First-principles data

Q: What does the Bethe-Salpeter equation (on r2SCAN's bands) give for rhombohedral K2LiCoH6 [R-3m, No. 166]?
A: The lowest singlet exciton binding energy from the Bethe–Salpeter equation is 2.289 eV, the energy of the lowest singlet exciton relative to the lowest triplet is 495.7 meV and the offset above S_1 of the lowest singlet exciton that is not optically dark is 1653 meV.

Task: estimate the the Bethe-Salpeter equation (on r2SCAN's bands) result for Ba2HfNbO5N [P4mm] (gap: G0W0).
Answer: lowest singlet exciton binding energy from the Bethe–Salpeter equation 0.263 eV and offset above S_1 of the lowest singlet exciton that is not optically dark 263 meV

Q: What does the Bethe-Salpeter equation (on r2SCAN's bands) give for monoclinic TlPF6 [C2/c, No. 15]?
A: The lowest singlet exciton binding energy from the Bethe–Salpeter equation is 1.720 eV, the energy of the lowest singlet exciton relative to the lowest triplet is 1999.3 meV, the oscillator strength of the first bright exciton along its strongest polarization direction is 18.7 per nm³, the total oscillator strength f_tot of the first bright exciton is 6.22 per nm³, the offset above S_1 of the lowest singlet exciton that is not optically dark is 0.000 meV and the energy of the first bright exciton relative to the lowest singlet exciton is 0.000 meV.

Task: estimate the the Bethe-Salpeter equation (on r2SCAN's bands) result for triclinic Ca4CoHf5Ti5TaO28 [P1, No. 1].
Answer: lowest singlet exciton binding energy from the Bethe–Salpeter equation 1.728 eV, energy of the lowest singlet exciton relative to the lowest triplet 665.1 meV and offset above S_1 of the lowest singlet exciton that is not optically dark 222 meV